Formula; Space group; System; Theory; Remark; Result
PdTiO4; I41md; interstitial H, in equilibrium with the phases into which the crystal would decompose; r2SCAN with HSE06 band edges; further charges may be stable; formation energy in the +1 charge state with the Fermi level at the valence band maximum -1.17 eV
hexagonal La3CoWO6S3; P63/m; sulfur on the oxygen site (SO), under the most favorable growth conditions for the defect; r2SCAN with HSE06 band edges; -; formation energy in the 0 charge state with the Fermi level at the valence band maximum 1.69 eV
monoclinic K2Ag4S3 (potassium silver sulfide); C2/m; iron at the silver position (FeAg), 4i site at (0.49, 0, 0.62), under the growth conditions most favorable for the defect; r2SCAN with HSE06 band edges; further charges may be stable; "formation energy in the +2 charge state with the Fermi level at the valence band maximum 0.11 eV; formation energy in the +1 charge state with the Fermi level at the valence band maximum 0.56 eV"
orthorhombic ordered Ga0.25Al0.75N; Pmn21; magnesium at the aluminum position (MgAl), 4b (0.25 0.33 0.5), allowed μi giving the lowest defect E_form; r2SCAN with HSE06 band edges; further charges may be stable; "formation energy in the 0 charge state with the Fermi level at the valence band maximum 2.23 eV; formation energy in the -1 charge state with the Fermi level at the valence band maximum 3.14 eV"
tetragonal AgCuIn2S4 (silver copper indium sulfide); I-42m; strontium at the silver position (SrAg), under the most favorable growth conditions for the defect; r2SCAN with HSE06 band edges; -; "formation energy in the +1 charge state with the Fermi level at the valence band maximum 0.65 eV; formation energy in the 0 charge state with the Fermi level at the valence band maximum 1.72 eV"
K2NiF4-type Rb2CdCl4; -; chlorine self-interstitial (Cl_i), under the most favorable growth conditions for the defect; r2SCAN+rVV10 with HSE06 band edges; -; "formation energy in the +1 charge state with the Fermi level at the valence band maximum 0.34 eV; formation energy in the 0 charge state with the Fermi level at the valence band maximum 1.58 eV; formation energy in the -1 charge state with the Fermi level at the valence band maximum 3.08 eV"
GeSb2Te4; R3m; interstitial H, in the growth that favours it most; r2SCAN+rVV10 with HSE06 band edges; further charges may be stable; "formation energy in the +1 charge state with the Fermi level at the valence band maximum 1.26 eV; formation energy in the -1 charge state with the Fermi level at the valence band maximum 1.92 eV"
monoclinic Cu3Ga3Te4Se2; C2; tellurium on the selenium site (TeSe), 2b (0 0.75 0.5), allowed μi giving the lowest defect E_form; r2SCAN+rVV10 with HSE06 band edges; -; formation energy in the 0 charge state with the Fermi level at the valence band maximum -0.09 eV
Hg2GeO4; Fddd; Cl on O's site, in equilibrium with the phases into which the crystal would decompose; r2SCAN+rVV10 with HSE06 band edges; -; formation energy in the 0 charge state with the Fermi level at the valence band maximum 2.25 eV
stannite Ag2CdGeSe4; I-42m; Cd vacancy, in the growth that favours it most; r2SCAN+rVV10 with HSE06 band edges; -; formation energy in the -2 charge state with the Fermi level at the valence band maximum 1.92 eV
hexagonal Bi2Si3O9; P63/m; carbon at the oxygen position (CO), 12i site at (0.08, 0.66, 0.61), under the growth conditions most favorable for the defect; r2SCAN with HSE06 band edges; -; "formation energy in the +1 charge state with the Fermi level at the valence band maximum 3.12 eV; formation energy in the 0 charge state with the Fermi level at the valence band maximum 5.53 eV; formation energy in the -1 charge state with the Fermi level at the valence band maximum 7.96 eV; formation energy in the -2 charge state with the Fermi level at the valence band maximum 11.56 eV"
orthorhombic In2SnO5 (indium tin oxide); Cmcm; aluminum at the tin position (AlSn), under the most favorable growth conditions for the defect; r2SCAN with HSE06 band edges; further charges may be stable; "formation energy in the 0 charge state with the Fermi level at the valence band maximum 1.98 eV; formation energy in the -1 charge state with the Fermi level at the valence band maximum 3.40 eV"
La2O2(O2); C2/m; Cl on O's site, site 4i at 0.43 0 0.57, in equilibrium with the phases into which the crystal would decompose; r2SCAN with HSE06 band edges; -; "formation energy in the +1 charge state with the Fermi level at the valence band maximum 0.41 eV; formation energy in the 0 charge state with the Fermi level at the valence band maximum 2.14 eV; formation energy in the -1 charge state with the Fermi level at the valence band maximum 3.90 eV"
monoclinic Sb2(SO4)3; P21/c; interstitial copper atom (Cu_i), under the most favorable growth conditions for the defect; r2SCAN with HSE06 band edges; -; "formation energy in the +2 charge state with the Fermi level at the valence band maximum -3.19 eV; formation energy in the +1 charge state with the Fermi level at the valence band maximum -1.31 eV; formation energy in the 0 charge state with the Fermi level at the valence band maximum 2.64 eV; formation energy in the -1 charge state with the Fermi level at the valence band maximum 6.63 eV"
trigonal ordered Rb0.5Na0.5ZnP; P-3m1; oxygen at the phosphorus position (OP), under the most favorable growth conditions for the defect; r2SCAN with HSE06 band edges; -; formation energy in the +1 charge state with the Fermi level at the valence band maximum 1.69 eV
tetragonal Ba4TiSb4 (barium titanium antimonide); P42/nmc; tantalum at the titanium position (TaTi), under the most favorable growth conditions for the defect; r2SCAN+rVV10 with HSE06 band edges; further charges may be stable; formation energy in the +1 charge state with the Fermi level at the valence band maximum 0.26 eV
RuSi4P4; P1; N on P's site, site 1a at 0.77 0.64 0.56, in the growth that favours it most; r2SCAN with HSE06 band edges; further charges may be stable; "formation energy in the 0 charge state with the Fermi level at the valence band maximum 2.12 eV; formation energy in the -1 charge state with the Fermi level at the valence band maximum 4.15 eV; formation energy in the -2 charge state with the Fermi level at the valence band maximum 6.18 eV"
orthorhombic ordered Sr2.5Ca0.5AlO4F; Fmm2; calcium on the strontium site (CaSr), 8d site (0.17, 0, 0.34), growth conditions most favorable to the defect; r2SCAN with HSE06 band edges; -; formation energy in the 0 charge state with the Fermi level at the valence band maximum 0.07 eV
tetragonal Al2BiSb (aluminum bismuth antimonide); I-42d; vacancy on the antimony sublattice (VSb), under the most favorable growth conditions for the defect; r2SCAN+rVV10 with HSE06 band edges; -; "formation energy in the +3 charge state with the Fermi level at the valence band maximum 3.21 eV; formation energy in the +2 charge state with the Fermi level at the valence band maximum 3.10 eV; formation energy in the +1 charge state with the Fermi level at the valence band maximum 2.68 eV; formation energy in the 0 charge state with the Fermi level at the valence band maximum 3.33 eV; formation energy in the -1 charge state with the Fermi level at the valence band maximum 3.46 eV; formation energy in the -2 charge state with the Fermi level at the valence band maximum 4.54 eV"
trigonal BaMg2Sb2 (barium magnesium antimonide); P-3m1; barium on the magnesium site (BaMg), under the most favorable growth conditions for the defect; r2SCAN+rVV10 with HSE06 band edges; -; formation energy in the 0 charge state with the Fermi level at the valence band maximum 1.62 eV
orthorhombic Cu2ZnGeSe2S2; Pmn21; nitrogen at the selenium position (NSe), under the most favorable growth conditions for the defect; r2SCAN with HSE06 band edges; -; "formation energy in the 0 charge state with the Fermi level at the valence band maximum 3.12 eV; formation energy in the -1 charge state with the Fermi level at the valence band maximum 3.17 eV"
monoclinic PdSe2O5; C2/c; nitrogen at the oxygen position (NO), 8f position, fractional coordinates 0.13, 0.23, 0.51, with the compound's decomposition products as reservoirs; r2SCAN+rVV10 with HSE06 band edges; -; "formation energy in the +1 charge state with the Fermi level at the valence band maximum 4.52 eV; formation energy in the 0 charge state with the Fermi level at the valence band maximum 3.56 eV; formation energy in the -1 charge state with the Fermi level at the valence band maximum 5.08 eV"
olivine-type Ca2GeO4; -; holmium at the calcium position (HoCa), 4c site (0.22, 0.25, 0.49), most favorable growth conditions for this defect; r2SCAN with HSE06 band edges; further charges may be stable; "formation energy in the +1 charge state with the Fermi level at the valence band maximum -3.42 eV; formation energy in the -1 charge state with the Fermi level at the valence band maximum 6.91 eV"
hexagonal Sr3(BO3)P; P63/mmc; phosphorus on the boron site (PB), under the most favorable growth conditions for the defect; r2SCAN with HSE06 band edges; further charges may be stable; "formation energy in the +1 charge state with the Fermi level at the valence band maximum 0.42 eV; formation energy in the 0 charge state with the Fermi level at the valence band maximum 0.69 eV"
rhombohedral MgZrN2 (magnesium zirconium nitride); R-3m; aluminum at the zirconium position (AlZr), under the most favorable growth conditions for the defect; r2SCAN with HSE06 band edges; -; "formation energy in the +1 charge state with the Fermi level at the valence band maximum 3.09 eV; formation energy in the 0 charge state with the Fermi level at the valence band maximum 2.89 eV; formation energy in the -1 charge state with the Fermi level at the valence band maximum 2.90 eV"
cubic ordered ZnTe0.125Se0.875; F-43m; vacancy on the zinc sublattice (VZn), 16e (0.62, 0.62, 0.62), under optimal growth conditions for forming this defect; r2SCAN with HSE06 band edges; further charges may be stable; "formation energy in the +2 charge state with the Fermi level at the valence band maximum 2.53 eV; formation energy in the -1 charge state with the Fermi level at the valence band maximum 2.82 eV; formation energy in the -2 charge state with the Fermi level at the valence band maximum 3.48 eV"
orthorhombic SbAsSe3; Pnma; cobalt at the arsenic position (CoAs), under the most favorable growth conditions for the defect; r2SCAN+rVV10 with HSE06 band edges; further charges may be stable; "formation energy in the +2 charge state with the Fermi level at the valence band maximum 0.88 eV; formation energy in the 0 charge state with the Fermi level at the valence band maximum 0.44 eV; formation energy in the -1 charge state with the Fermi level at the valence band maximum 1.07 eV; formation energy in the -2 charge state with the Fermi level at the valence band maximum 2.19 eV"
orthorhombic Ag2Zr(SeO3)2F2; Cmce; vacancy on the zirconium sublattice (VZr), reservoirs: phases into which the host would decompose; r2SCAN with HSE06 band edges; -; "formation energy in the -3 charge state with the Fermi level at the valence band maximum 8.12 eV; formation energy in the -4 charge state with the Fermi level at the valence band maximum 10.71 eV"
3R-MoSe2; R3m; Mo vacancy, in the growth that favours it most; r2SCAN+rVV10 with HSE06 band edges; -; "formation energy in the +2 charge state with the Fermi level at the valence band maximum 3.88 eV; formation energy in the +1 charge state with the Fermi level at the valence band maximum 3.61 eV; formation energy in the 0 charge state with the Fermi level at the valence band maximum 3.67 eV; formation energy in the -1 charge state with the Fermi level at the valence band maximum 4.10 eV; formation energy in the -2 charge state with the Fermi level at the valence band maximum 4.94 eV; formation energy in the -3 charge state with the Fermi level at the valence band maximum 6.17 eV"
monoclinic Cu2HgGeSe2S2; C2; nitrogen at the sulfur position (NS), under the most favorable growth conditions for the defect; r2SCAN with HSE06 band edges; -; "formation energy in the 0 charge state with the Fermi level at the valence band maximum 3.03 eV; formation energy in the -1 charge state with the Fermi level at the valence band maximum 3.05 eV"
brownmillerite Sr2In2O5; -; tin at the indium position (SnIn), under growth conditions most conducive to the defect, on the 4a site at (0, 0, 0.49); r2SCAN with HSE06 band edges; -; "formation energy in the +1 charge state with the Fermi level at the valence band maximum -2.01 eV; formation energy in the 0 charge state with the Fermi level at the valence band maximum 0.27 eV"
rhombohedral GaS (gallium sulfide); R-3m; chlorine at the sulfur position (ClS), under the most favorable growth conditions for the defect; r2SCAN+rVV10 with HSE06 band edges; -; "formation energy in the +1 charge state with the Fermi level at the valence band maximum -0.10 eV; formation energy in the 0 charge state with the Fermi level at the valence band maximum 1.66 eV; formation energy in the -1 charge state with the Fermi level at the valence band maximum 3.17 eV; formation energy in the -2 charge state with the Fermi level at the valence band maximum 5.66 eV; formation energy in the -3 charge state with the Fermi level at the valence band maximum 8.20 eV"